Calculated properties

Q: What does HSE06+D3 give for Te2Se (space group R3m, rhombohedral) (-1.2% biaxial strain in the (0001) plane)?
A: The lattice parameter a is 3.988 Å, the c lattice constant is 19.75 Å, the density is 6.119 g cm⁻³, the average nearest-neighbour interatomic distance is 2.858 Å, the shortest bond length from Te to its first coordination sphere is 2.804 Å and the maximum distance from Te to its first-shell neighbors is 2.967 Å.

Task: estimate the DFT (r2SCAN) result for Ba2HfP2N6 (space group R-3m).
Answer: highest longitudinal-optic (LO) polar mode frequency 1206 cm^-1

Q: What does r2SCAN+rVV10 give for C9H12O4 (space group P-1)?
A: The electron effective mass in a direction tilted 5 degrees from the c axis is 2.2 m_0, the effective mass of electrons at an angle of 18° to the normal of the (100) plane is 7.3 m_0 and the me* (24° from [110]) is 24 m_0.

Task: estimate the DFT (r2SCAN) result for Ta3NbGa2B2 (space group P3m1, trigonal).
Answer: imaginary part of the interband dielectric function at 0.5 eV 30, imaginary part of the interband dielectric function at 0.75 eV 27, imaginary part of the interband dielectric function at 1 eV 25, imaginary part of the interband dielectric function at 1.25 eV 25, imaginary part of the interband dielectric function at 1.5 eV 22 and imaginary part of the interband dielectric function at 2 eV 18

Q: What does optPBE-vdW give for AgIn2PSe2 (space group I-4m2, tetragonal) (+1% biaxial strain in the (001) plane)?
A: The lowest optical phonon frequency at Γ (imaginary shown as negative) is 26.43 cm^-1.

Task: estimate the PET-OMat-S (machine-learned potential) result for RbLiZnS2 (space group C2/c, monoclinic).
Answer: E_form -1.11 eV/atom

Task: estimate the r2SCAN+rVV10 result for Cd2Sn2AsP3 (space group C2, monoclinic).
Answer: phononic thermal conductivity κph parallel to the crystallographic a axis at 300 K from the BTE at the r2SCAN level 12.11 W m-1 K-1, lattice contribution to the thermal conductivity along b at 300 K (Boltzmann transport, r2SCAN meta-GGA) 11.18 W m-1 K-1, lattice contribution to the c-axis thermal conductivity at 300 K from Boltzmann transport theory at the r2SCAN level 12.18 W m-1 K-1, cutoff MFP giving half of the total lattice thermal conductivity at 300 K by the BTE with the r2SCAN meta-GGA 321.9 nm, mean κ_lat at 300 K with no phonon–isotope scattering (r2SCAN phonon BTE) 12.24 W m-1 K-1 and Γ_4ph/Γ_total of heat-carrying phonons at 300 K (r2SCAN, BTE) 17.9 %

Q: What does hybrid DFT (HSE06) give for KTlTe5 (space group Cm, monoclinic)?
A: The calculated band gap Eg is 0.33 eV.

Task: estimate the r2SCAN with HSE06 band edges result for S_O in coesite (SiO2) (site 8f at 0.21 0.46 0.98) (remark: further charges may be stable).
Answer: (+2/+1) CTL above the VBM 0.48 eV, (+2/+1) CTL below the CBM 7.23 eV, (+1/0) CTL above the VBM 1.71 eV and donor ionization energy (+1/0) 5.99 eV

Task: estimate the hybrid DFT (HSE06) result for Co_Si in 8H-SiC (site 2b at 1/3 2/3 0.12) (remark: further charges may be stable).
Answer: zero-phonon line for hole capture in charge state -1 1.37 eV, reorganisation energy λ for hole capture by a centre of charge -1 0.27 eV, ⟨ħω⟩ (h⁺ capture, initial q = -1) 87 meV, Huang–Rhys factor (lower bound) for hole capture in the -1 charge state 3.1, classical activation barrier to radiationless hole capture at a centre of charge -1 1.10 eV and emission maximum assuming radiative hole capture by a center of charge -1 1.10 eV

Task: estimate the DFT (r2SCAN) result for Yb2BiO2(AsO4) (space group Cmc2_1, orthorhombic).
Answer: μ_0M_s 0.020 T and spin polarization ratio at the Fermi level -82 %

Q: What does DFT (r2SCAN) give for Y4Cu2AuZn (space group R-3m, rhombohedral)?
A: The volume-normalised absorption cross-section of a small spherical particle in water over 400–700 nm is 25 μm²/μm³ and the volume-normalised absorption cross-section of a small spherical particle in water over 700–1350 nm is 8.0 μm²/μm³.